Simulation summary

Hf3GeSn2 [P-6m2] | rev-vdW-DF2 | unit cell volume (6 atoms): 137.5 Å³
TiZr3S4Se4 [P3m1] | r²SCAN+D3(BJ) | unit cell volume: 278.3 Å³ | number of formula units Z: 1 | volume per atom: 23.19 Å³
Cd2SnZn2Te5 [Imm2] | r²SCAN | unit cell volume (20 atoms): 685.5 Å³ | volume per atom: 34.27 Å³
CsHgP [P63/mmc] | r²SCAN+rVV10 | unit cell volume: 190.8 Å³ | number of atoms in the cell: 6 | volume per atom: 31.80 Å³
YBiTeS2 [P3m1] | r²SCAN+rVV10 | unit cell volume: 141.4 Å³ | number of formula units Z: 1
Ru12AlGa2 [I4/m] | PET-OMat-S (machine-learned potential) | unit cell volume (Z = 2): 418.4 Å³
Sc6GeTe3S2 [C2] | PET-OMat-S (machine-learned potential) | unit cell volume: 534.9 Å³ | number of formula units Z: 2 | volume per atom: 22.29 Å³
CGeSi4 [P3m1] | HSE06 | unit cell volume (12 atoms): 206.1 Å³
V2W4C3N3 [P3m1] | LDA | unit cell volume: 115.3 Å³ | number of atoms in the cell: 12
Co4TiSiO8 [P1] | PBE+U | unit cell volume: 145.9 Å³ | number of atoms in the cell: 14
CsBrF6 [R-3] | PBE+D3(BJ) | unit cell volume (hexagonal axes, Z = 3): 446.1 Å³ | volume per atom: 18.59 Å³
AlBN2 [P-3m1] | PET-OMAD-S+D3(BJ) (machine-learned potential) | unit cell volume (Z = 2): 96.55 Å³
MgLa2ZrO6 [P21/c] | HSE06 | unit cell volume: 264.0 Å³ | number of atoms in the cell: 20
YScCO [P63mc] | PBEsol | unit cell volume (Z = 2): 120.6 Å³
Sn7Ge [I-42m] | GFN1-xTB (tight binding) (remark: doubtful) | unit cell volume: 343.0 Å³ | number of formula units Z: 2
Ti2Nb4Ni5Ru [I4mm] | PET-OMat-S (machine-learned potential) | unit cell volume: 345.1 Å³ | number of formula units Z: 2
Ga6NP3As2 [Pm] | r²SCAN | unit cell volume (Z = 1): 232.1 Å³
HgHfCl6 [R-3] | r²SCAN+rVV10 | unit cell volume (hexagonal axes, Z = 3): 594.7 Å³
HfZr3Se8 [P-3m1] | PBE+D3(BJ) | unit cell volume: 292.1 Å³ | number of formula units Z: 1
SrZrPt2Zn2 [P-3m1] | GAM | unit cell volume: 129.5 Å³ | number of atoms in the cell: 6
CdTl4Sb4Se [R3m] | r²SCAN | unit cell volume (hexagonal axes, 30 atoms): 1076 Å³
Mo3PtN [Pm-3m] | r²SCAN | unit cell volume (Z = 1): 67.90 Å³
KAsS2 [P-3m1] | SCAN | unit cell volume (4 atoms): 91.79 Å³
LaBiPo [P4/nmm] | r²SCAN+rVV10 | unit cell volume: 202.1 Å³ | number of atoms in the cell: 6 | volume per atom: 33.69 Å³